DFT results

Crystal; Space group; Functional; Remark; Total spin moment [μB per formula unit]
CdSe; Pm-3n; DFT-r2SCAN; -; 0.00
Cr3Si; Fm-3m, #225; DFT-PBEsol; another spin order may be lower; 0.97
Sc4Mg3Fe; P4/mmm, #123; DFT-r2SCAN; the magnetic order is undecided; 0.78
Y3Pt2; R-3; DFT-r2SCAN; -; 0.00
Ba9Ca3La4Fe8O30; P1, #1; r2SCAN+U; -; 20.00
CuZnV2O6; C2/c; r2SCAN+U; the magnetic order is undecided; 1.0
Ca3MnPtO6; R-3c, #167; DFT-r2SCAN; -; 0.00
CaCdO2; Fd-3m, #227; r2SCAN+rVV10; -; 0.00
Sr2YFe3O9; P-3m1, #164; TM; another spin order may be lower; 9.85
TeI2; P42/mnm, #136; r2SCAN+rVV10; -; 0.00
orthorhombic perovskite CaMnO3; -; DFT-r2SCAN; -; 0.00
VHfS4; C2/m, #12; DFT-PBE; -; 1.01
Fe4Br3F5; P1, #1; r2SCAN+rVV10; -; 0.00
LaNiAl2; Cmmm, #65; DFT-r2SCAN; -; 0.00
Cs3MnBr5; I4/mcm, #140; DFT-PBE; -; 0.00
Bi2MnAlO6; Amm2, #38; DFT-r2SCAN; another spin order may be lower; 4.0